| crystal | space group | functional | average O 1s binding energy (core-hole method) [eV] | ΔE_B of O 1s (max − min over sites) [eV] |
|---|---|---|---|---|
| LuCuO2 | P63/mmc | r2SCAN, with a core hole | 529.58 | 0.00 |